Computed values

SevenNet-l3i5+D3(BJ) (machine-learned potential) predicts that GeO$_{2}$ [I4$_{1}$/amd] has a cell volume of 128.0 Å³ and a number of atoms in the cell of 12.
r2SCAN gives Li$_{2}$InBiCl$_{6}$ [R-3] a conventional cell volume (hexagonal axes) of 862.2 Å³ and a number of atoms in the cell of 30.
r2SCAN gives Al$_{11}$O$_{15}$N [P1] a unit cell volume of 247.9 Å³, a number of formula units Z of 1 and a volume per atom of 9.180 Å³.
r²SCAN+U gives NaMn2Mo2O10H3 [C2/m] a cell volume of 427.0 Å³ and a number of formula units Z of 2.
PET-MAD-S 1.6 (machine-learned potential) predicts that ZrAgAl [Imma] has a cell volume (Z = 4) of 216.5 Å³ and a volume per atom of 18.04 Å³.
PBEsol predicts that Pd$_{2}$Bi [Cmc2$_{1}$] has a volume of the unit cell (Z = 8) of 443.7 Å³ and a volume per atom of 18.49 Å³.
GFN1-xTB (tight binding) predicts that bct Si [I4/mmm] has a unit cell volume (8 atoms) of 185.1 Å³ and a volume per atom of 23.14 Å³.
r2SCAN gives Sr$_{6}$RhPt [P-31c] a cell volume V (16 atoms) of 667.0 Å³ and a volume per atom of 41.69 Å³.
r2SCAN gives SrAlO2F [P21/m] a volume of the conventional unit cell (20 atoms) of 254.8 Å³.
r²SCAN+D3(BJ) predicts that TiSn$_{2}$S$_{3}$Se$_{3}$ [R3] has a unit cell volume (hexagonal axes, 27 atoms) of 641.0 Å³ and a volume per atom of 23.74 Å³.
r2SCAN predicts that RuMoTi2Sr4O12 [I4/mmm, tetragonal] has a unit cell volume (40 atoms) of 484.4 Å³ and a volume per atom of 12.11 Å³.
PBEsol gives cubic GaSb a cell volume V (Z = 4) of 228.3 Å³.